Crystal; Symmetry; Method; Volume of the conventional unit cell (9 atoms) [Å³]
As₂Ba₅OSe; #123; PBEsol; 300.6